G0W0@r2SCAN (with r2SCAN's spin-orbit coupling added) predicts that ZnIn2TeS3 in P2/m has a computed lowest direct energy gap at the G0W0 level including spin–orbit interaction of 1.90 eV and a computed G₀W₀+SOC gap difference E_g(direct) − E_g(fundamental) of 0.00 eV.